First-principles data

Zr7Pd3 (No. 186), (10-10) surface plane / RPBE / RPBE Ead(CO) -2.49 eV